First-principles data

Q: What does PET-MAD-S 1.6 (machine-learned potential) give for Sc₂AuIn intermetallic [#123]?
A: The bulk modulus is 76 GPa.

Task: estimate the r2SCAN+SOC result for holes in the valence band of barium indium tantalum oxide (BaInTaO₅) [#15].
Answer: highest power factor over relaxation time (300 K) 11 ×10¹⁰ W/(m K² s), highest power factor over relaxation time (600 K) 17 ×10¹⁰ W/(m K² s) and highest power factor over relaxation time (900 K) 19 ×10¹⁰ W/(m K² s)

Task: estimate the r2SCAN+U result for Er2VO5 [Pnma].
Answer: volume 13 Å³/atom

Task: estimate the G₀W₀@HSE06 with spin-orbit coupling result for indium tin antimonide (InSn₃Sb) [#12] (start: HSE06).
Answer: margin of the class by G0W0 0.65 eV, inversion energy by G0W0 (negative if inverted) -0.65 eV and lasting inversion energy by G0W0 -0.65 eV

Q: What does DFT (r2SCAN) give for beta-Rb₂C₂O₄?
A: The rms displacement at 298 K (O, a) is 0.131 Å, the rms displacement at 298 K (O, b) is 0.133 Å and the rms displacement at 298 K (O, c) is 0.196 Å.

Task: estimate the PET-MAD-S 1.6 (machine-learned potential) result for Ti₂TaAl₃ intermetallic [#65] (-3.6% axial strain along [100] at fixed cross-section).
Answer: energy relative to the unstrained cell 10.74 meV/atom and uniaxial stress, positive in tension -5.953 GPa

Q: What does r2SCAN+rVV10 shifted to the HSE06 gap give for potassium bismuth cadmium bromide (KBiCdBr₆) [#163]?
A: The refractive index at 589 nm (across c) is 2.08 and the refractive index at 589 nm (along c) is 2.04.

Task: estimate the r2SCAN+rVV10 result for LiTa₃O₈(110) on a LiI(110) substrate.
Answer: work of separation 0.754 J/m², shortest distance across 1.87 Å and interface dipole 1.40 eV